DFT (r2SCAN) run on ZrAs2O7 (Pnnm, No. 58) finished: distance to the convex hull = 42 meV per atom, cohesive energy per atom = 5.14 eV/atom, ρ_calc = 3.28 g/cm^3
r2SCAN+U run on MnPuF6·3H2O (Cc, No. 9) finished: distance to the convex hull = 0.0 meV per atom, ρ_calc = 4.58 g/cm^3
r2SCAN+rVV10 run on CdIn4Sb4Se (R3m, No. 160) finished: distance to the convex hull = 18 meV per atom, cohesive energy per atom = 2.87 eV/atom, ρ_calc = 5.64 g/cm^3, SOC-corrected formation energy = -0.290 eV/atom
r2SCAN+rVV10 run on Cs3Tm2BiSe6 (C2/m, No. 12) (remark: 4f levels left out) finished: distance to the convex hull = 0.0 meV per atom, ρ_calc = 6.18 g/cm^3, SOC-corrected formation energy = -1.636 eV/atom